DFT results

| formula | symmetry | case | method | remark | result |
|---|---|---|---|---|---|
| Sc6Co5Pt | Cmmm, #65 | - | DFT-r2SCAN | - | scandium 3d occupation number per atom 2.0; normalized first moment of the occupied Sc 3d projected density of states about EF -1.82 eV; cobalt 3d occupation number per atom 7.9; normalized first moment of the occupied Co 3d projected density of states about EF -1.69 eV; platinum 5d occupation number per atom 9.0; normalized first moment of the occupied Pt 5d projected density of states about EF -3.94 eV |
| Nb6MnAl2 | P-62m, #189 | - | DFT-r2SCAN | - | optical dielectric constant (real part, 633 nm) 2.5; imaginary part of the relative permittivity at 633 nm 25 |
| Sr2GeSe2S2 | Ama2, #40 | electrons as charge carriers | HSE06 with spin–orbit coupling | - | peak thermoelectric power factor per relaxation time at 300 K 2.8 ×10¹⁰ W/(m K² s); peak thermoelectric power factor per relaxation time at 600 K 7.3 ×10¹⁰ W/(m K² s); peak thermoelectric power factor per relaxation time at 900 K 11 ×10¹⁰ W/(m K² s) |
| CuPt-ordered GaAlAs2 | R3m | at 600 K | DFT-r2SCAN | - | frequency below which phonons contribute 50% of κL 64 1/cm; frequency below which phonons contribute 90% of κL 123 1/cm |
| B7N5P2 | I-4m2, #119 | P = 20 GPa | DFT-r2SCAN | - | lowest zone-center optical phonon frequency (negative if imaginary) 226.5 1/cm; average κL at 300 K 271.5 W/(m K); phonon thermal conductivity κph in the plane normal to c at 300 K 327.9 W/(m K); mean κ_lat of the monoisotopic crystal at T = 300 K 311.8 W/(m K) |
| Cs2SBr6 | Fm-3m, #225 | - | r2SCAN+rVV10 | - | me* 0.41 mₑ |
| CsBiF6 | R-3, #148 | - | r2SCAN shifted to the HSE06 gap | - | refractive index for 589 nm light polarised normal to the c axis 1.53; n (E ∥ c, λ = 589 nm) 1.54 |
| Gd3Y13O24 | C2, #5 | - | r2SCAN and HSE06 | signs depend on the cell's orientation | piezoelectric stress coefficient e34 0.00 C/m2; piezoelectric stress coefficient e36 0.00 C/m2 |
| TaNi9Ge2 | P4/mmm, #123 | - | DFT-r2SCAN | - | N(EF) including spin-orbit coupling 0.31 per eV per atom |
| WNiP2 | P6_3/mmc, #194 | electrons as charge carriers | r2SCAN with spin–orbit coupling | The undoped crystal's own electrons and holes change the coefficient by 10 μV/K or more up to 10²¹ per cm³ at 300 K, up to 10²¹ at 600 K and up to 10²¹ at 900 K, and the second set's often at heavier doping and lower temperature too. Those values hang on the overlap, and on giving electrons and holes the same relaxation time. r2SCAN can close a real gap. HSE06 gives these bands no gap | peak thermoelectric power factor per relaxation time at 900 K 2.7 ×10¹⁰ W/(m K² s) |
| Ca2Bi2O5 | P-1 | - | DFT-r2SCAN | - | DOS effective mass md* of the conduction band 4.2 mₑ; effective conduction band density of states (300 K) 2.2e+20 cm⁻³; CB1–CB2 separation 0.13 eV; valence-band hole effective mass 5.8 mₑ; density of states effective mass of holes 5.9 mₑ; effective density of states in the valence band at 300 K 3.6e+20 cm⁻³ |
| SrCu4As2 | R-3m, #166 | - | DFT-r2SCAN | - | free-carrier plasma frequency 2.85 eV; RMS Fermi velocity 5.02 ×10⁵ m/s; bulk resistivity × electron mean free path 32.6 ×10⁻¹⁶ Ω m²; ωp,min 2.64 eV; ħω_p (max) 2.96 eV; ρ × λ (best axis) 30.2 ×10⁻¹⁶ Ω m² |